{"formula": "Ge7 Sn3", "sg": "Imm2", "xc": "DFT (PBEsol)", "conventional cell volume [Å³]": 524.5, "number of atoms in the cell": 20, "volume per atom [Å³]": 26.22}
{"formula": "Bi1 Sb3 Se2 Te4", "sg": "Pm", "xc": "PBE+D3(BJ)", "conventional cell volume [Å³]": 301.4, "number of formula units Z": 1}
{"formula": "Al1 Ga3 Y2", "sg": "Fmmm", "xc": "DFT (r2SCAN)", "conventional cell volume [Å³]": 1015, "number of atoms in the cell": 48, "volume per atom [Å³]": 21.15}
{"formula": "W2Rh3Zn", "sg": "P4/mmm", "xc": "PET-MAD-S 1.6 (machine-learned potential)", "conventional cell volume [Å³]": 85.22, "number of atoms in the cell": 6, "volume per atom [Å³]": 14.20}
{"formula": "InAlO3", "sg": "R3c", "xc": "DFT (PBEsol)", "conventional cell volume (hexagonal axes, 30 atoms) [Å³]": 311.1}
{"formula": "rhombohedral Ni₃S₂", "xc": "DFT (PBEsol)", "conventional cell volume (hexagonal axes, 15 atoms) [Å³]": 192.8, "volume per atom [Å³]": 12.85}
{"formula": "Ag2 Na1 P1 S4", "sg": "I4̄2m", "xc": "DFT (LDA)", "conventional cell volume (Z = 2) [Å³]": 334.0}
{"formula": "MnIr2Co", "sg": "P4/mmm", "xc": "SevenNet-0 (machine-learned potential)", "conventional cell volume (Z = 1) [Å³]": 51.10}
{"formula": "Ge1 O8 Si2 Sn1", "sg": "C2", "xc": "SevenNet-l3i5+D3(BJ) (machine-learned potential)", "conventional cell volume [Å³]": 353.9, "number of formula units Z": 2}
{"formula": "Al6 Ca1 Cu1", "sg": "P4/mmm", "xc": "DFT (r2SCAN)", "conventional cell volume (8 atoms) [Å³]": 149.7, "volume per atom [Å³]": 18.71}
{"formula": "Cu1 Y1 Zr1", "sg": "P4/nmm", "xc": "DFT (PBEsol)", "conventional cell volume (6 atoms) [Å³]": 130.4}
{"formula": "K2 Mo1 O6 Zr1", "sg": "P4/mmm", "xc": "DFT (PBEsol)", "conventional cell volume [Å³]": 131.8, "number of formula units Z": 1, "volume per atom [Å³]": 13.18}